First-principles data

Cu3Zr5Te12 in P2/m was studied in r2SCAN, where its enthalpy of formation equals -0.78 eV atom⁻¹. Within rev-vdW-DF2, ordered ZrBr0.5Cl0.5 in P3m1 is found to have an enthalpy of formation of -1.18 eV atom⁻¹. VO2 in Amm2 was studied in r²SCAN+U, where its enthalpy of formation equals -2.46 eV atom⁻¹. Experiment gives VO2 (II) a formation enthalpy of -721 kJ/mol (298 K). Within r2SCAN, MgRh4Al3 in Im-3m is found to have an enthalpy of formation of -1.05 eV atom⁻¹. Within PBEsol, K8Se3S in Pm-3m is found to have an enthalpy of formation of -1.08 eV atom⁻¹. ErRuSi in P4/nmm was studied in r2SCAN, where its enthalpy of formation equals -0.90 eV atom⁻¹. Y2NbReN6 in P2_1 was studied in r2SCAN, where its enthalpy of formation equals -1.12 eV atom⁻¹. Within PBE, BiCuSCl2 in Cmcm is found to have an enthalpy of formation of -0.60 eV atom⁻¹. AgTeS in Cc was studied in r2SCAN, where its enthalpy of formation equals -0.01 eV atom⁻¹. Ag2GaSe2I in I-4m2 was studied in r²SCAN+rVV10, where its enthalpy of formation equals -0.38 eV atom⁻¹. MgGeO2 in R-3m was studied in r2SCAN, where its enthalpy of formation equals -1.70 eV atom⁻¹. RbHg3 in P6_3/mmc was studied in r2SCAN, where its enthalpy of formation equals -0.24 eV atom⁻¹. CsV3O6(SeO3)(TeO3) in P63 was studied in r2SCAN, where its enthalpy of formation equals -2.00 eV atom⁻¹. PtAu in P4/mmm was studied in r2SCAN, where its enthalpy of formation equals 0.08 eV atom⁻¹. SmSiBO5 in P3_1 was studied in r2SCAN, where its enthalpy of formation equals -3.22 eV atom⁻¹. Within r²SCAN+rVV10, Mn2PN3 in Imm2 is found to have an enthalpy of formation of -0.68 eV atom⁻¹. Within PBE, Pb3V2O8 in C2 is found to have an enthalpy of formation of -1.91 eV atom⁻¹. When Pb3V2O8 (P21/c) is measured, the formation enthalpy is -567.7 kcal/mol (powder, 298.15 K, from the elements, solution calorimetry). Cs2S2O7 in C2 was studied in r2SCAN, where its enthalpy of formation equals -1.79 eV atom⁻¹. Within r²SCAN+rVV10, ordered Hg0.6Zn0.4Te in Imm2 is found to have an enthalpy of formation of -0.30 eV atom⁻¹. Within r2SCAN, Rb2NaAlP2 in Ibam is found to have an enthalpy of formation of -0.69 eV atom⁻¹. ZrCl4 in P21/c was studied in r²SCAN+rVV10, where its enthalpy of formation equals -2.09 eV atom⁻¹. In the lab, ZrCl4 (P2/c) shows a formation enthalpy of -230 kcal/mol, or -1.99 eV/atom (298 K). Within PBEsol, ordered ZnSe0.4Te0.6 in R3m is found to have an enthalpy of formation of -0.47 eV atom⁻¹. NiPt3O6 in Cmmm was studied in r2SCAN, where its enthalpy of formation equals -0.73 eV atom⁻¹. CsHBr2 in P4/mmm was studied in r2SCAN, where its enthalpy of formation equals -1.16 eV atom⁻¹. SrCdAl in Imma was studied in PBE, where its enthalpy of formation equals -0.25 eV atom⁻¹. MgZnNF in R-3m was studied in r2SCAN, where its enthalpy of formation equals -1.57 eV atom⁻¹. Within r2SCAN, Rb2CaSn3O8 in R-3m is found to have an enthalpy of formation of -2.02 eV atom⁻¹. Within HSE06+D3, ScGaS2 in R-3m is found to have an enthalpy of formation of -1.45 eV atom⁻¹. Ca3Ni6B2 in R-3m was studied in PBE, where its enthalpy of formation equals -0.25 eV atom⁻¹. Within vdW-DF-cx, CuI in Cm is found to have an enthalpy of formation of -0.08 eV atom⁻¹. In the lab, CuI (marshite, F-43m) shows a formation enthalpy of -67.8 kJ/mol (298 K). LiRaI3 in Pm-3m was studied in r²SCAN+rVV10, where its enthalpy of formation equals -1.69 eV atom⁻¹. Within r2SCAN, CaCO3 in Pna2_1 is found to have an enthalpy of formation of -2.38 eV atom⁻¹. Measurements on CaCO3 (limestone (calcite), R-3c) find a formation enthalpy of -1206.9 kJ/mol, or -2.5017 eV/atom (298.15 K).